Simulation summary

RbSrCl3 (space group Pnma) by r²SCAN+rVV10 → energy above hull 33 meV/atom, cohesive energy 4.00 eV/atom, density 2.85 g/cm³
Hf6NiSn2 (space group P-62m) by r2SCAN → bulk modulus 129 GPa